formula	symmetry	theory	remark	result
cesium gold sulfide (Cs12Au2S5)	Imm2, No. 44	DFT (PBE)	-	unit cell volume 1973 Å³; number of atoms in the cell 38
hexagonal close-packed Ru	-	GFN1-xTB (tight binding)	-	unit cell volume 28.14 Å³; number of atoms in the cell 2; volume per atom 14.07 Å³
Sc2TeS	R-3m	optB88-vdW	-	unit cell volume (hexagonal axes) 255.8 Å³; number of atoms in the cell 12
Ca4N2HCl	R-3m, No. 166	DFT (r2SCAN)	-	volume of the conventional unit cell (hexagonal axes) 418.6 Å³; number of formula units Z 3
radium fluoride (RaF2)	Fm-3m, No. 225	DFT (r2SCAN)	-	unit cell volume 261.0 Å³; number of atoms in the cell 12
titanium aluminum arsenide (Ti6Al2As)	P-62m, No. 189	DFT (PBEsol)	-	cell volume 146.4 Å³; number of atoms in the cell 9; volume per atom 16.27 Å³
AgScSe2	R-3m	DFT (r2SCAN)	-	volume of the unit cell (hexagonal axes, Z = 3) 264.4 Å³
indium gallium antimonide (In3GaSb4)	R3m, No. 160	DFT (PBEsol)	-	volume of the unit cell (hexagonal axes, 24 atoms) 795.6 Å³
Mo-Cr-Ir compound MoCrIr6	P4/mmm, No. 123	MACE-MPA-0 (machine-learned potential)	-	cell volume V 115.0 Å³; number of atoms in the cell 8
AgInTe2	I-42d	hybrid DFT (HSE06)	-	conventional cell volume 547.4 Å³; number of formula units Z 4
potassium fluoride (KF5)	I4_1/amd, No. 141	optB88-vdW	-	conventional cell volume 354.2 Å³; number of atoms in the cell 24
Pt-Co-Zn-Ga compound PtCoZnGa	F-43m, No. 216	MS-PBEl	not the ground state	cell volume V (Z = 4) 213.5 Å³
cobalt ruthenium nickel germanide (CoRuNi2Ge4)	Pm, No. 6	SevenNet-0 (machine-learned potential)	doubtful: it relaxed to a cell whose proportions differ from the given one's by over 8%	unit cell volume 111.2 Å³; number of formula units Z 1; volume per atom 13.90 Å³
Sc-Ti-Ni compound ScTiNi4	F-43m, No. 216	r2SCAN+rVV10	-	unit-cell volume (24 atoms) 304.6 Å³
scandium gallium nitride (Sc5GaN6)	P2/m, No. 10	DFT (r2SCAN)	-	unit cell volume 132.9 Å³; number of formula units Z 1; volume per atom 11.08 Å³
indium gallium aluminum nitride (InGa4AlN6)	P3m1, No. 156	DFT (r2SCAN)	-	unit-cell volume 143.1 Å³; number of atoms in the cell 12
Y4Mg6Si3Ge	P1, No. 1	DFT (PBEsol)	-	volume of the conventional unit cell 303.3 Å³; number of formula units Z 1
Ti-Cu-Pt-Al compound TiCuPtAl	F-43m, No. 216	hybrid DFT (HSE06)	-	volume of the unit cell (Z = 4) 228.3 Å³
W-Cr-Al compound WCrAl	P3m1, No. 156	DFT (r2SCAN)	-	unit cell volume (3 atoms) 42.96 Å³
YCo4Si	P-6m2	DFT (r2SCAN)	-	volume of the conventional unit cell (Z = 1) 82.80 Å³
Mg-Ni-Ga compound Mg2Ni2Ga	C2/c, No. 15	DFT (r2SCAN)	-	volume of the unit cell (20 atoms) 301.8 Å³; volume per atom 15.09 Å³
Ga-I	-	CHGNet 0.3.0 (machine-learned potential)	doubtful: it relaxed to a cell whose proportions differ from the given one's by over 8%	unit cell volume 164.9 Å³; number of atoms in the cell 8; volume per atom 20.62 Å³
Hf2MoTi2S5Se5	Cm, No. 8	rVV10	-	unit cell volume 669.8 Å³; number of atoms in the cell 30
thulium molybdenum carbide (Tm2Mo2C3)	C2/m, No. 12	DFT (r2SCAN)	-	unit cell volume (Z = 2) 200.2 Å³
Ag4Cl3Br	P4/mmm	DFT (PBEsol)	-	unit cell volume 153.3 Å³; number of atoms in the cell 8; volume per atom 19.16 Å³
rhombohedral perovskite CsGeCl3	-	r2SCAN+rVV10	-	unit cell volume (hexagonal axes) 461.4 Å³; number of atoms in the cell 15
Ba2SeS	P4/mmm, No. 123	DFT (PBE)	-	unit cell volume (4 atoms) 141.3 Å³
NaGaTe2	I4/mcm	r2SCAN+rVV10	-	volume of the unit cell 453.3 Å³; number of atoms in the cell 16; volume per atom 28.33 Å³
SOCl2	P2_1/c, No. 14	rev-vdW-DF2	-	unit-cell volume (Z = 4) 368.8 Å³
gold tantalum sulfide (AuTaS2)	P-6m2, No. 187	DFT (r2SCAN)	-	unit cell volume (Z = 1) 74.48 Å³
ZrNb4	C2/m	vdW-DF2	-	unit cell volume 201.3 Å³; number of formula units Z 2; volume per atom 20.13 Å³
lanthanum titanium oxide (LaTiO3)	P3m1, No. 156	MACE-MPA-0 (machine-learned potential)	-	unit cell volume 67.86 Å³; number of formula units Z 1